{"compound": "CoBO3", "space_group": "R-3c, #167", "system": "temp. 300 K", "method": "r²SCAN+U", "cubic force at classical thermal amplitudes (% of harmonic)": 12, "four-phonon scattering as a percentage of all scattering of heat-carrying phonons": 2, "percentage contribution of tunneling to thermal conductivity": 0.00}
{"compound": "Cu2Si2As3P", "space_group": "C2, #5", "system": "temp. 600 K", "method": "DFT (r2SCAN)", "cubic force at classical thermal amplitudes (% of harmonic)": 29, "four-phonon scattering as a percentage of all scattering of heat-carrying phonons": 18, "percentage contribution of tunneling to thermal conductivity": 3}
{"compound": "InSbTe3", "space_group": "R3m, #160", "system": "temp. 300 K", "method": "r²SCAN+rVV10", "cubic force at classical thermal amplitudes (% of harmonic)": 22, "four-phonon scattering as a percentage of all scattering of heat-carrying phonons": 12, "percentage contribution of tunneling to thermal conductivity": 19}
{"compound": "Ru3Nb2Ge2", "space_group": "R3m, #160", "system": "temp. 600 K", "method": "DFT (r2SCAN)", "cubic force at classical thermal amplitudes (% of harmonic)": 17, "four-phonon scattering as a percentage of all scattering of heat-carrying phonons": 10, "percentage contribution of tunneling to thermal conductivity": 4}
{"compound": "Ga2AuAgO4", "space_group": "P-6m2, #187", "system": "temp. 600 K", "method": "DFT (r2SCAN)", "cubic force at classical thermal amplitudes (% of harmonic)": 23, "four-phonon scattering as a percentage of all scattering of heat-carrying phonons": 17, "percentage contribution of tunneling to thermal conductivity": 4}
{"compound": "Sr2BaAs2", "space_group": "P-3m1, #164", "system": "temp. 600 K", "method": "r²SCAN+rVV10", "cubic force at classical thermal amplitudes (% of harmonic)": 28, "four-phonon scattering as a percentage of all scattering of heat-carrying phonons": 15, "percentage contribution of tunneling to thermal conductivity": 13}
{"compound": "SnBaSi2O6", "space_group": "Cmcm, #63", "system": "temp. 300 K", "method": "DFT (r2SCAN)", "cubic force at classical thermal amplitudes (% of harmonic)": 13, "four-phonon scattering as a percentage of all scattering of heat-carrying phonons": 11, "percentage contribution of tunneling to thermal conductivity": 11}
{"compound": "AlPtMnTi", "space_group": "F-43m, #216", "system": "temp. 600 K", "method": "DFT (r2SCAN)", "cubic force at classical thermal amplitudes (% of harmonic)": 15, "four-phonon scattering as a percentage of all scattering of heat-carrying phonons": 5, "percentage contribution of tunneling to thermal conductivity": 1}
{"compound": "BaLaCuO5B", "space_group": "P4bm, #100", "system": "temp. 300 K", "method": "DFT (r2SCAN)", "cubic force at classical thermal amplitudes (% of harmonic)": 15, "four-phonon scattering as a percentage of all scattering of heat-carrying phonons": 20, "percentage contribution of tunneling to thermal conductivity": 15}
{"compound": "MgCdSeS", "space_group": "P3m1", "system": "at 300 K", "method": "r²SCAN+rVV10", "cubic force at classical thermal amplitudes (% of harmonic)": 23, "four-phonon scattering as a percentage of all scattering of heat-carrying phonons": 21, "percentage contribution of tunneling to thermal conductivity": 1}
{"compound": "V4CrFeO12", "space_group": "C2, #5", "system": "temp. 600 K", "method": "r²SCAN+U", "cubic force at classical thermal amplitudes (% of harmonic)": 22, "four-phonon scattering as a percentage of all scattering of heat-carrying phonons": 22, "percentage contribution of tunneling to thermal conductivity": 33}
{"compound": "Fe3V2Ge2", "space_group": "R3m, #160", "system": "temp. 300 K", "method": "DFT (r2SCAN)", "cubic force at classical thermal amplitudes (% of harmonic)": 12, "four-phonon scattering as a percentage of all scattering of heat-carrying phonons": 3, "percentage contribution of tunneling to thermal conductivity": 1}
{"compound": "SrMg2P2", "space_group": "P-3m1", "system": "at 600 K", "method": "DFT (r2SCAN)", "cubic force at classical thermal amplitudes (% of harmonic)": 25, "four-phonon scattering as a percentage of all scattering of heat-carrying phonons": 8, "percentage contribution of tunneling to thermal conductivity": 4}
{"compound": "VO", "space_group": "Pmmn", "system": "at 600 K", "method": "r²SCAN+U", "cubic force at classical thermal amplitudes (% of harmonic)": 24, "four-phonon scattering as a percentage of all scattering of heat-carrying phonons": 12, "percentage contribution of tunneling to thermal conductivity": 1}
{"compound": "garnet-type In2Sr3Ge3O12", "system": "temp. 300 K", "method": "DFT (r2SCAN)", "cubic force at classical thermal amplitudes (% of harmonic)": 16, "four-phonon scattering as a percentage of all scattering of heat-carrying phonons": 3, "percentage contribution of tunneling to thermal conductivity": 17}
{"compound": "Y7GdO12", "space_group": "I212121, #24", "system": "temp. 300 K", "method": "DFT (r2SCAN)", "cubic force at classical thermal amplitudes (% of harmonic)": 14, "four-phonon scattering as a percentage of all scattering of heat-carrying phonons": 2, "percentage contribution of tunneling to thermal conductivity": 6}
{"compound": "Ir3Fe", "space_group": "Pm-3m, #221", "system": "temp. 300 K", "method": "DFT (r2SCAN)", "cubic force at classical thermal amplitudes (% of harmonic)": 16, "four-phonon scattering as a percentage of all scattering of heat-carrying phonons": 10, "percentage contribution of tunneling to thermal conductivity": 2}
{"compound": "LaAuO2", "space_group": "Immm", "system": "at 300 K", "method": "DFT (r2SCAN)", "cubic force at classical thermal amplitudes (% of harmonic)": 18, "four-phonon scattering as a percentage of all scattering of heat-carrying phonons": 9, "percentage contribution of tunneling to thermal conductivity": 2}
{"compound": "Ba3LaS4", "space_group": "P2/c", "system": "at 600 K", "method": "r²SCAN+rVV10", "cubic force at classical thermal amplitudes (% of harmonic)": 26, "four-phonon scattering as a percentage of all scattering of heat-carrying phonons": 19, "percentage contribution of tunneling to thermal conductivity": 5}
{"compound": "NbScO4", "space_group": "Pnc2, #30", "system": "temp. 300 K", "method": "DFT (r2SCAN)", "cubic force at classical thermal amplitudes (% of harmonic)": 14, "four-phonon scattering as a percentage of all scattering of heat-carrying phonons": 3, "percentage contribution of tunneling to thermal conductivity": 6}
{"compound": "Cu4Tl3NaTe2O12", "space_group": "C2/m, #12", "system": "temp. 300 K", "method": "DFT (r2SCAN)", "cubic force at classical thermal amplitudes (% of harmonic)": 16, "four-phonon scattering as a percentage of all scattering of heat-carrying phonons": 22, "percentage contribution of tunneling to thermal conductivity": 42}
{"compound": "Cr3Mg2YS8", "space_group": "R-3m, #166", "system": "temp. 600 K", "method": "DFT (r2SCAN)", "cubic force at classical thermal amplitudes (% of harmonic)": 24, "four-phonon scattering as a percentage of all scattering of heat-carrying phonons": 11, "percentage contribution of tunneling to thermal conductivity": 7}
{"compound": "CuRb5O2Te", "space_group": "P4/mmm, #123", "system": "temp. 300 K", "method": "r²SCAN+rVV10", "cubic force at classical thermal amplitudes (% of harmonic)": 27, "four-phonon scattering as a percentage of all scattering of heat-carrying phonons": 18, "percentage contribution of tunneling to thermal conductivity": 11}
{"compound": "Mo", "space_group": "Im-3m, #229", "system": "temp. 300 K", "method": "DFT (r2SCAN)", "cubic force at classical thermal amplitudes (% of harmonic)": 9, "four-phonon scattering as a percentage of all scattering of heat-carrying phonons": 6, "percentage contribution of tunneling to thermal conductivity": 0.00}
{"compound": "MgCa2N2", "space_group": "P21/c, #14", "system": "temp. 300 K", "method": "DFT (r2SCAN)", "cubic force at classical thermal amplitudes (% of harmonic)": 15, "four-phonon scattering as a percentage of all scattering of heat-carrying phonons": 3, "percentage contribution of tunneling to thermal conductivity": 9}
{"compound": "Co4BaSb2O12", "space_group": "I4/m, #87", "system": "temp. 600 K", "method": "r²SCAN+U", "cubic force at classical thermal amplitudes (% of harmonic)": 17, "four-phonon scattering as a percentage of all scattering of heat-carrying phonons": 10, "percentage contribution of tunneling to thermal conductivity": 10}
{"compound": "RuFeO4", "space_group": "I41md, #109", "system": "temp. 300 K", "method": "r²SCAN+U", "cubic force at classical thermal amplitudes (% of harmonic)": 15, "four-phonon scattering as a percentage of all scattering of heat-carrying phonons": 4, "percentage contribution of tunneling to thermal conductivity": 3}
{"compound": "MgCu2SiTeSe3", "space_group": "Cm, #8", "system": "temp. 300 K", "method": "DFT (r2SCAN)", "cubic force at classical thermal amplitudes (% of harmonic)": 21, "four-phonon scattering as a percentage of all scattering of heat-carrying phonons": 14, "percentage contribution of tunneling to thermal conductivity": 2}
{"compound": "VLiK2O4", "space_group": "C2/m, #12", "system": "temp. 300 K", "method": "DFT (r2SCAN)", "cubic force at classical thermal amplitudes (% of harmonic)": 18}
{"compound": "Ru3Ti2Sb2", "space_group": "R3m, #160", "system": "temp. 600 K", "method": "DFT (r2SCAN)", "cubic force at classical thermal amplitudes (% of harmonic)": 19, "four-phonon scattering as a percentage of all scattering of heat-carrying phonons": 6, "percentage contribution of tunneling to thermal conductivity": 3}
{"compound": "WTi3", "space_group": "Fm-3m, #225", "system": "temp. 300 K", "method": "DFT (r2SCAN)", "cubic force at classical thermal amplitudes (% of harmonic)": 16, "four-phonon scattering as a percentage of all scattering of heat-carrying phonons": 5, "percentage contribution of tunneling to thermal conductivity": 4}
{"compound": "Al3CuP2Se2", "space_group": "P-4m2, #115", "system": "temp. 600 K", "method": "DFT (r2SCAN)", "cubic force at classical thermal amplitudes (% of harmonic)": 25, "four-phonon scattering as a percentage of all scattering of heat-carrying phonons": 25, "percentage contribution of tunneling to thermal conductivity": 4}